First-principles data

MS1 gives CdZnS₂ [P-4m2, #115] a volume of the unit cell of 90.37 Å³ and a number of formula units Z of 1.

DFT (PBE) gives ThAu2In [Fm-3m] a conventional cell volume (Z = 4) of 370.9 Å³ and a volume per atom of 23.18 Å³.

MS-B86bl predicts that IrPt₃Si₈ [Pm-3m, #221] has a cell volume (12 atoms) of 188.9 Å³.

r2SCAN meta-GGA gives Pd₂Cu [Pnma, #62] a cell volume (Z = 4) of 166.4 Å³.

r2SCAN meta-GGA predicts that indium [R-3m, #166] has a volume of the unit cell (hexagonal axes, 3 atoms) of 81.54 Å³.

rigid-ion Morse (force field) gives MgZnO₂ [C2/m, #12] a conventional cell volume of 222.9 Å³, a number of formula units Z of 6 and a volume per atom of 9.288 Å³.

r2SCAN meta-GGA predicts that Ni10Ir5OsTe32 [C2/m] has a volume of the unit cell of 2324 Å³ and a number of atoms in the cell of 96.

SevenNet-l3i5 (machine-learned potential) predicts that La₃Ag₂NiGa₃ [P-62m, #189] has a cell volume (Z = 1) of 209.4 Å³ and a volume per atom of 23.27 Å³.

r2SCAN meta-GGA gives Ba₄SbCl₅ [Immm, #71] a volume of the conventional unit cell of 766.1 Å³, a number of formula units Z of 2 and a volume per atom of 38.30 Å³.

DFT (PBE) gives ZB gallium arsenide a cell volume of 191.8 Å³ and a number of formula units Z of 4.

HISS gives Sc₂SnP [Cmcm, #63] a volume of the unit cell (Z = 4) of 339.7 Å³.

HISS gives Ca₂YO₃ [C2/m, #12] a cell volume V (Z = 2) of 163.2 Å³.